DFT results

HSE06 gives IrMn (P4/mmm) (+0.5% isotropic strain within the (001) plane) a density of electronic states g(E) within roughly 0.4 eV on either side of the Fermi level of 0.792 states/eV per atom and a maximum local spin moment of 3.890 μB.
r2SCAN predicts that Ru$_2$Si (P$\bar{6}$2m) has a formation energy from the elements of -0.33 eV atom⁻¹.
r2SCAN gives Zn$_3$FeCr$_8$Se$_{16}$ (R3m) an energy above the convex hull of 0.0 meV atom⁻¹, a cohesion energy of 3.59 eV atom⁻¹ and a crystal density of 5.49 g/cc.
r2SCAN+rVV10 predicts that F-43m ScNiBi(110) on P42/mnm TiO2(100) has an ideal work of separation of 1.27 J/m2, a shortest distance across the interface of 1.92 Å and an interface dipole of -1.31 eV.
r2SCAN gives La$_2$NiPdP$_2$ (P$\bar{6}$m2) a G-modulus of 47.8 GPa, a Young modulus of 126 GPa, a Poisson coefficient of 0.31, a crystal density of 6.91 g/cc, a K of 110 GPa and a universal anisotropy index (5G_V/G$_R$ + K$_V$/K$_R$ − 6) of 0.06.
HSEsol predicts that CrPdNi$_4$ (F$\bar{4}$3m) (remark: not the ground state) has a net magnetization of 1.18 μB per atom.
r2SCAN+rVV10 predicts that La4N2Se3 (C2/c) has an elastic constant C$_{46}$ of 5.4 GPa.
r2SCAN gives LiCu$_2$ (Immm) a bulk elastic modulus of 88 GPa.
r2SCAN+U+rVV10 predicts that KFe$_2$PdCl$_8$ (C2/m) has a shortest Fe–Cl distance of 2.18 Å, a shortest Pd–Cl distance of 2.42 Å and a shortest K–Cl distance of 3.10 Å.
r2SCAN gives NiMnN$_2$ (I$\bar{4}$2d) a magnetization of 0.28 T and a spin polarization at the Fermi level of 95 %.
r2SCAN+rVV10 predicts that R-3m MgAl2Se4(0001) on Fd-3m C(111) has a shortest distance across the interface of 2.03 Å.
r2SCAN+U predicts that CoGaTeO$_6$ (P4$_2$nm) has a shortest Co–O distance of 1.91 Å, a shortest Te–O distance of 1.92 Å and a shortest Ga–O distance of 1.94 Å.